GeMo3Nb3Pb (space group R3) was studied in DFT (r2SCAN), where its unit cell volume (hexagonal axes, Z = 3) equals 408.2 Å³ and its volume per atom equals 17.01 Å³.